Calculated properties

r²SCAN predicts that ScZn₃ (Fm3̄m) has an ε″ (interband, 0.5 eV) of 4.2, an ε″ (interband, 0.75 eV) of 6.9, an ε″ (interband, 1 eV) of 8.5, an ε″ (interband, 1.25 eV) of 11, an ε″ (interband, 1.5 eV) of 17 and an ε″ (interband, 2 eV) of 22.